DFT results

Calculations on Cs4(N3)3Br (P4_2/mmc, No. 131) with r2SCAN meta-GGA yield a cell volume V (Z = 2) of 680.1 Å³. Calculations on MgZnSSe (P3m1) with DFT (PBE) yield a cell volume V (4 atoms) of 93.53 Å³.